Sc3ZrC3O in Pmmm
functional: isotropic Eliashberg theory in r²SCAN
r2SCAN superconducting transition temperature from isotropic Eliashberg theory including any spin-orbit correction: 0.3 K

Ti4Rh7Ge6 in No. 229
functional: isotropic Eliashberg theory in r²SCAN
r2SCAN superconducting transition temperature from isotropic Eliashberg theory including any spin-orbit correction: 0.0 K

rock-salt YSe in No. 225
functional: isotropic Eliashberg theory in r²SCAN
r2SCAN superconducting transition temperature from isotropic Eliashberg theory including any spin-orbit correction: 6.2 K

Ca2Rh3In in No. 194, spin-orbit: if heavy
functional: isotropic Eliashberg theory in r²SCAN
r2SCAN superconducting transition temperature from isotropic Eliashberg theory including any spin-orbit correction: 0.2 K

Sc3O2S2 in No. 166, spin-orbit: if heavy
functional: isotropic Eliashberg theory in r²SCAN
r2SCAN superconducting transition temperature from isotropic Eliashberg theory including any spin-orbit correction: 24.5 K